DFT results

With r2SCAN+rVV10, we obtain for OsO4 in #121 a stiffness coefficient c11 of 31.8 GPa, a stiffness coefficient c12 of 1.6 GPa, a stiffness coefficient c13 of 11.9 GPa, a stiffness coefficient c33 of 29.9 GPa, a stiffness coefficient c44 of 14.1 GPa and a stiffness coefficient c66 of 7.6 GPa.